Calculations on Mn2ZnGa (space group Fm-3m) with r2SCAN+rVV10 yield a unit cell volume of 223.5 Å³ and a number of atoms in the cell of 16.
With r2SCAN, we obtain for WTc4 (space group I4/m) a unit cell volume (Z = 2) of 146.5 Å³.
Calculations on ordered Hf0.75Ti0.25P (space group P3m1) with PBEsol yield a unit cell volume (8 atoms) of 135.2 Å³.
Calculations on IrRh5Al8 (space group P2/m) with r2SCAN yield a unit cell volume of 204.8 Å³, a number of formula units Z of 1 and a volume per atom of 14.63 Å³.
With PBE, we obtain for Rh2ZrGa (space group Fm-3m) a unit cell volume (Z = 4) of 254.2 Å³.
Calculations on BaLaSi2 (space group Cmcm) with PBEsol yield a unit cell volume (Z = 4) of 445.4 Å³ and a volume per atom of 27.84 Å³.
Calculations on Fe6CoGe (space group R-3m) with r2SCAN yield a unit cell volume (hexagonal axes) of 283.0 Å³ and a number of atoms in the cell of 24.
With r2SCAN, we obtain for AgSbSe (space group Pnma) a unit cell volume (12 atoms) of 354.0 Å³ and a volume per atom of 29.50 Å³.
Calculations on LaRh2Ge2 (space group I4/mmm) with r2SCAN yield a unit cell volume of 186.9 Å³, a number of formula units Z of 2 and a volume per atom of 18.69 Å³.
Calculations on MoSeTe (space group P3m1) with optB88-vdW yield a unit cell volume (3 atoms) of 71.82 Å³.
Calculations on ZrNbMoRu (space group F-43m) with TM yield a unit cell volume of 268.6 Å³ and a number of formula units Z of 4.
Calculations on NpAmO5 (space group C2/c) with r2SCAN yield a unit cell volume (28 atoms) of 433.4 Å³ and a volume per atom of 15.48 Å³.
Calculations on SiC (space group P3m1) with LDA yield a unit cell volume of 62.03 Å³ and a number of atoms in the cell of 6.
Calculations on SrLaInSeS3 (space group Pmc21) with r2SCAN+rVV10 yield a unit cell volume of 358.1 Å³ and a number of atoms in the cell of 14.
Calculations on MgHgZn2Se2S2 (space group Cm) with HSE06 yield a unit cell volume (16 atoms) of 379.1 Å³.
With optB88-vdW, we obtain for Lu2NiZn (space group Fm-3m) a unit cell volume of 300.6 Å³, a number of formula units Z of 4 and a volume per atom of 18.79 Å³.
With r2SCAN+rVV10, we obtain for BaSr3Bi2O (space group I4mm) a unit cell volume of 457.4 Å³ and a number of atoms in the cell of 14.
Calculations on CuZnP2O7 (space group C2/c) with PBEsol yield a unit cell volume (44 atoms) of 477.7 Å³.
With r2SCAN+rVV10, we obtain for PbAu2Cl8 (space group I422) a unit cell volume of 581.9 Å³, a number of atoms in the cell of 22 and a volume per atom of 26.45 Å³.
Calculations on LaRuCo2 (space group R3m) with SevenNet-l3i5 (machine-learned potential) yield a unit cell volume (hexagonal axes) of 220.2 Å³ and a number of atoms in the cell of 12.
Calculations on Mo2Co3Si (space group P63/mmc) with r2SCAN yield a unit cell volume of 142.9 Å³ and a number of formula units Z of 2.
Calculations on NaLi2AgSe2 (space group Ibam) with HSE06 yield a unit cell volume of 522.2 Å³ and a number of formula units Z of 4.
Calculations on Nb2CN (space group Imma) with PET-OMat-S (machine-learned potential) yield a unit cell volume of 362.2 Å³ and a number of atoms in the cell of 32.
Calculations on TiNiRuAl (space group F-43m) with r2SCAN yield a unit cell volume (16 atoms) of 212.2 Å³.
Calculations on Tl2Te (space group P-3m1) with MACE-MPA-0 (machine-learned potential) yield a unit cell volume (Z = 1) of 115.6 Å³ and a volume per atom of 38.54 Å³.
Calculations on ZrGeSSe3 (space group Cmc21) with r2SCAN+D3(BJ) yield a unit cell volume (Z = 4) of 574.6 Å³.
With r2SCAN+rVV10, we obtain for PbSnF8 (space group P4/mmm) a unit cell volume (10 atoms) of 134.1 Å³.
With PET-OMAD-S (machine-learned potential), we obtain for Sc3BN4 (space group P-6m2) a unit cell volume of 96.55 Å³ and a number of formula units Z of 1.
Calculations on MgBe2Zn2S5 (space group R3m) with HSE06 yield a unit cell volume (hexagonal axes) of 543.0 Å³ and a number of formula units Z of 3.
Calculations on hexagonal diamond Si (space group P63/mmc) with r2SCAN yield a unit cell volume (4 atoms) of 80.88 Å³.
Calculations on Ba2HfIrO6 (space group R-3m) with r2SCAN yield a unit cell volume (hexagonal axes) of 1283 Å³ and a number of atoms in the cell of 90.
Calculations on Sc3NiCu2 (space group Cmmm) with r2SCAN+rVV10 yield a unit cell volume (Z = 2) of 195.7 Å³.